orthorhombic PNF2 [Cmc2_1, no. 36] by r2SCAN+rVV10 → effective mass of electrons 0.58 m0
cubic NaSr4B3N6 [Im-3m, no. 229] by r²SCAN → effective mass of electrons 0.40 m0
monoclinic BaTiO3 [C2/c, no. 15] by r²SCAN → effective mass of electrons 15.00 m0 [measured: BaTiO3 (phase not stated): electron mass = 10 m_e (smallest effective mass, slightly oxygen-deficient)]
monoclinic Cs2WO2S2 [C2/c, no. 15] by GGA-PBEsol → effective mass of electrons 1.49 m0